DFT results

1. hexagonal Ga$_{2}$Se$_{3}$ (P6$_{1}$): PBEsol unit cell volume 739.1 Å³, number of formula units Z 6, volume per atom 24.64 Å³
2. trigonal Al$_{4}$NP$_{2}$As (P3m1): GFN1-xTB (tight binding) unit cell volume 154.0 Å³, number of formula units Z 1, volume per atom 19.25 Å³
3. rutile MgF$_{2}$: PBE0 unit cell volume (6 atoms) 65.77 Å³
4. triclinic Ag$_{24}$CoSb$_{7}$O$_{32}$ (P1): r²SCAN unit cell volume (Z = 1) 873.6 Å³